r2SCAN+rVV10 gives BeZnTe2 in Pmc21 a unit cell volume of 201.2 Å³, a number of atoms in the cell of 8 and a volume per atom of 25.15 Å³.
PET-OMat-S (machine-learned potential) gives YHf2Ir2 in Fmmm a unit cell volume of 437.5 Å³ and a number of atoms in the cell of 20.
r2SCAN+U+rVV10 gives C8H16CoO12 in P-1 a unit cell volume of 650.5 Å³ and a number of atoms in the cell of 74.
PBEsol gives Au4AsP5 in Cm a unit cell volume of 380.8 Å³ and a number of atoms in the cell of 20.
rev-vdW-DF2 gives Sn2Te3 in R-3 a unit cell volume (hexagonal axes, Z = 6) of 1135 Å³.
r2SCAN predicts that RbScTe2 in R-3m has a unit cell volume (hexagonal axes, 12 atoms) of 412.9 Å³ and a volume per atom of 34.41 Å³.
PET-OMat-S (machine-learned potential) predicts that Cd4STe3 in P-43m has a unit cell volume of 268.8 Å³, a number of formula units Z of 1 and a volume per atom of 33.60 Å³.
PBE predicts that RbTaB2O6 in Cm has a unit cell volume (Z = 2) of 295.6 Å³ and a volume per atom of 14.78 Å³.
PET-OMAD-S (machine-learned potential) gives L12 Pt3Ge a unit cell volume (Z = 1) of 59.82 Å³ and a volume per atom of 14.95 Å³.
PBE+U gives Ca3Fe2Si3O12 in Ia-3d a unit cell volume of 1814 Å³ and a number of formula units Z of 8.
PBEsol gives Pb3S2Se in C2/c a unit cell volume (24 atoms) of 638.7 Å³.
HSE06 gives magnesium iodate in P21 a unit cell volume (Z = 2) of 277.2 Å³.